DFT results

Compound & Symmetry & Case & Theory & Remark & Result \\
\hline
MgCd2Se2S & Cmc2_1, orthorhombic & cadmium monovacancy (V_{Cd}) & r2SCAN+rVV10 with HSE06 band edges & - & zero phonon line (electron capture at charge -1) 1.02 eV; relaxation energy (electron capture at charge -1) 0.47 eV; mean phonon energy (electron capture at charge -1) 20 meV; lower bound on the Huang Rhys factor (electron capture at charge -1) 23.2; classical barrier to nonradiative capture (electron capture at charge -1) 0.16 eV; emission peak if radiative (electron capture at charge -1) 0.55 eV \\
cation-ordered rock-salt Li3NbO4 & - & cobalt dopant on a lithium site (Co_{Li}) & r2SCAN with HSE06 band edges & further charges may be stable & zero phonon line (hole capture at charge 0) 3.60 eV; relaxation energy (hole capture at charge 0) 0.95 eV; mean phonon energy (hole capture at charge 0) 69 meV; lower bound on the Huang Rhys factor (hole capture at charge 0) 13.7; classical barrier to nonradiative capture (hole capture at charge 0) 1.86 eV; emission peak if radiative (hole capture at charge 0) 2.66 eV \\
NaLi3SiO4 & I4_1/a, tetragonal & aluminum dopant on a silicon site (Al_{Si}) & r2SCAN with HSE06 band edges & further charges may be stable & zero phonon line (electron capture at charge 0) 4.12 eV; relaxation energy (electron capture at charge 0) 1.39 eV; mean phonon energy (electron capture at charge 0) 70 meV; lower bound on the Huang Rhys factor (electron capture at charge 0) 19.9; classical barrier to nonradiative capture (electron capture at charge 0) 1.35 eV; emission peak if radiative (electron capture at charge 0) 2.73 eV \\
O1-NiO2 & P-3m1 & F on O's site & r2SCAN+rVV10 with HSE06 band edges & - & zero phonon line (hole capture at charge 0) 1.47 eV; relaxation energy (hole capture at charge 0) 0.13 eV; emission peak if radiative (hole capture at charge 0) 1.34 eV; emission width at 300 K (hole capture at charge 0) 0.19 eV \\